First-principles data

Compound	Space group	Method	Result	measured
NiAl (nickel monoaluminide)	Pmmn, No. 59	GGA-PBEsol	lowest optical phonon at the zone centre (negative if imaginary) 69.53 cm⁻¹; mean linear thermal expansion coefficient at 300 K 11.21 10⁻⁶/K; mean Grüneisen parameter at 300 K 1.781; heat capacity at constant pressure at 300 K 45.70 J/(mol K); entropy at 298.15 K 51.22 J/(mol K)	NiAl (CsCl type, Pm-3m): standard entropy = 12.93 cal/(mol K) (298 K); NiAl (Pm-3m): linear thermal expansion coefficient = 14.8 10⁻⁶/K (mean up to 800 C), heat capacity = 10.984 cal/(mol K) (298 K)
Al3 Mn3 V2	Immm, No. 71	r²SCAN	energy above hull 30 meV/atom; cohesive energy 4.05 eV/atom; states at Fermi level 0.42 per eV per atom; unenhanced Sommerfeld coefficient 7.92 mJ/(mol K²); density 5.23 g/cm³	-
Ga1 Hf1 Sc1 Zn1	P4mm, No. 99	r²SCAN	energy above hull 82 meV/atom; cohesive energy 4.11 eV/atom; states at Fermi level 0.25 per eV per atom; unenhanced Sommerfeld coefficient 2.36 mJ/(mol K²); density 8.24 g/cm³; formation energy with spin-orbit coupling -0.431 eV/atom	-
Mn1 P1 Ru1	P-62m, No. 189	r²SCAN	energy above hull 14 meV/atom; cohesive energy 4.97 eV/atom; states at Fermi level 0.27 per eV per atom; unenhanced Sommerfeld coefficient 1.92 mJ/(mol K²); density 7.75 g/cm³	-
Y2ZrNi9	R-3m	r²SCAN	energy above hull 52 meV/atom; cohesive energy 4.98 eV/atom; states at Fermi level 0.90 per eV per atom; unenhanced Sommerfeld coefficient 25.6 mJ/(mol K²); density 8.04 g/cm³	-
Co2 Sc2 Ti1	C2/c, No. 15	r²SCAN	energy above hull 120 meV/atom; cohesive energy 4.62 eV/atom; states at Fermi level 0.88 per eV per atom; unenhanced Sommerfeld coefficient 10.30 mJ/(mol K²); density 5.15 g/cm³	-
Zr6TiGa2	P-62m	r²SCAN	energy above hull 90 meV/atom; cohesive energy 5.21 eV/atom; states at Fermi level 0.78 per eV per atom; unenhanced Sommerfeld coefficient 16.47 mJ/(mol K²); density 6.43 g/cm³	-
Ga1 Pd3 Si4 Y2	P-4m2, No. 115	r²SCAN	energy above hull 33 meV/atom; cohesive energy 5.02 eV/atom; states at Fermi level 0.29 per eV per atom; unenhanced Sommerfeld coefficient 6.8 mJ/(mol K²); density 6.58 g/cm³	-
Cu1 N2 Ti4 Zn1	P-6m2, No. 187	r²SCAN	energy above hull 79 meV/atom; cohesive energy 5.27 eV/atom; states at Fermi level 0.49 per eV per atom; unenhanced Sommerfeld coefficient 9.20 mJ/(mol K²); density 5.69 g/cm³	-
ordered InSn<sub>0.5</sub>Si<sub>0.5</sub>P<sub>2</sub>	Fmm2, No. 42	r²SCAN	energy above hull 93 meV/atom; cohesive energy 3.44 eV/atom; states at Fermi level 0.06 per eV per atom; unenhanced Sommerfeld coefficient 0.60 mJ/(mol K²); density 4.40 g/cm³; formation energy with spin-orbit coupling -0.154 eV/atom	-
Fe3 Sb12 Zn1	R-3, No. 148	r²SCAN	energy above hull 85 meV/atom; cohesive energy 2.81 eV/atom; states at Fermi level 0.36 per eV per atom; unenhanced Sommerfeld coefficient 13.8 mJ/(mol K²); density 7.00 g/cm³; formation energy with spin-orbit coupling 0.069 eV/atom	-
Fe3 Mo1	Pm-3n, No. 223	PBEsol+DMFT	electronic heat capacity coefficient γ 53.48 mJ/(mol K²)	-
Ca2 Ge2 Pt1	P4/mbm, No. 127	r²SCAN	energy above hull 63 meV/atom; cohesive energy 4.36 eV/atom; states at Fermi level 0.23 per eV per atom; unenhanced Sommerfeld coefficient 2.75 mJ/(mol K²); density 6.71 g/cm³; formation energy with spin-orbit coupling -0.826 eV/atom	-
Al4 Mn8 Ta1 Ti3	Pm-3m, No. 221	PBEsol+DMFT	electronic heat capacity coefficient γ 176.5 mJ/(mol K²)	-
Bi3 Rh4 Sb1 Sr2	P-4m2, No. 115	r²SCAN	energy above hull 34 meV/atom; cohesive energy 4.01 eV/atom; states at Fermi level 0.53 per eV per atom; unenhanced Sommerfeld coefficient 12.4 mJ/(mol K²); density 9.38 g/cm³; formation energy with spin-orbit coupling -0.496 eV/atom	-
K2 Na3 Pb1	R-3m, No. 166	r²SCAN	energy above hull 33 meV/atom; cohesive energy 1.42 eV/atom; states at Fermi level 0.39 per eV per atom; unenhanced Sommerfeld coefficient 5.58 mJ/(mol K²); density 2.46 g/cm³; formation energy with spin-orbit coupling -0.141 eV/atom	-